DFT results

Formula & Symmetry & System & Theory & Result \\
\hline
InAl7N8 & Cm & at 600 K & r2SCAN & lattice thermal conductivity along the a axis 33 W/(m K); b-axis lattice thermal conductivity 37 W/(m K); κ$_{L}$,c 35 W/(m K) \\
Tl2B2Se7 & C2/c & at 600 K & r2SCAN+rVV10 & lattice thermal conductivity along the a axis 0.40 W/(m K); b-axis lattice thermal conductivity 0.20 W/(m K); κ$_{L}$,c 0.30 W/(m K) \\
monoclinic V$_{3}$Mg$_{2}$O$_{8}$ & C2/m & temperature: 600 K & r2SCAN+U & phonon thermal conductivity (κ$_{ph}$) 3.6 W/(m K); lattice thermal conductivity κ$_{pure}$ of isotopically pure material 3.6 W/(m K); κ$_{lat}$ (grain size 100 nm) 3.1 W/(m K); thermal diffusivity α (lattice only) 1.0 mm²/s; heat capacity at constant volume (C$_{v}$) 3.62 MJ/(m³ K); anharmonic linewidth/frequency (heat-capacity-weighted, %) 6.5 \\
monoclinic CeCa$_{4}$N$_{4}$ & C2/m & temperature: 600 K & r2SCAN & lattice thermal conductivity along the a axis 2.0 W/(m K); b-axis lattice thermal conductivity 3.1 W/(m K); κ$_{L}$,c 2.0 W/(m K) \\
dolomite-type SrSn(BO3)2 & R-3 & at 300 K & r2SCAN & phonon thermal conductivity (κ$_{ph}$) 7.6 W/(m K); lattice thermal conductivity κ$_{pure}$ of isotopically pure material 7.7 W/(m K); κ$_{lat}$ (grain size 100 nm) 5.0 W/(m K); thermal diffusivity α (lattice only) 3.4 mm²/s; heat capacity at constant volume (C$_{v}$) 2.23 MJ/(m³ K); anharmonic linewidth/frequency (heat-capacity-weighted, %) 1.4 \\
hexagonal beryllium sulfide (BeS) & P6$_{3}$mc & temperature: 600 K & r2SCAN & phonon thermal conductivity (κ$_{ph}$) 45 W/(m K); lattice thermal conductivity κ$_{pure}$ of isotopically pure material 46 W/(m K); κ$_{lat}$ (grain size 100 nm) 26 W/(m K); thermal diffusivity α (lattice only) 17 mm²/s; heat capacity at constant volume (C$_{v}$) 2.63 MJ/(m³ K); anharmonic linewidth/frequency (heat-capacity-weighted, %) 0.91 \\
monoclinic VNaF$_{4}$ & P2$_{1}$/c & temperature: 300 K & r2SCAN+U & phonon thermal conductivity (κ$_{ph}$) 1.9 W/(m K); lattice thermal conductivity κ$_{pure}$ of isotopically pure material 1.9 W/(m K); κ$_{lat}$ (grain size 100 nm) 1.8 W/(m K); thermal diffusivity α (lattice only) 0.72 mm²/s; heat capacity at constant volume (C$_{v}$) 2.72 MJ/(m³ K); anharmonic linewidth/frequency (heat-capacity-weighted, %) 4.6 \\
triclinic Ca(HSeO$_{3}$)$_{2}$·H$_{2}$O & P-1 & temperature: 300 K & r2SCAN & lattice thermal conductivity along the a axis 1.6 W/(m K); b-axis lattice thermal conductivity 2.0 W/(m K) \\